TiNb2S6 (C2/m)
functional: r²SCAN+rVV10
λ at the reflectance dip: 410 nm
reflectance at the dip: 20 %